formula; space group; theory; result
La3AgAl3Ge2; P-62m; DFT (r2SCAN); ρ × λ (worst axis) 40.3 ×10⁻¹⁶ Ω m²
LaLuSe3; #62; PET-OMat-S+D3(BJ) (machine-learned potential); atomic volume 26.6 Å³ per atom
AlMg2Mn3S8; #12; DFT (r2SCAN); theoretical bandgap energy 0.00 eV
PrOs4Sb12; Im-3; DFT (r2SCAN); "Pr-site Vzz 0.00 ×10²¹ V/m²; Sb-site Vzz -21.6 ×10²¹ V/m²; asymmetry parameter of the electric field gradient at Sb 0.46; magnitude of the Sb quadrupole coupling constant 284 MHz; Sb NQR frequency ν_NQR (highest line) 82.0 MHz"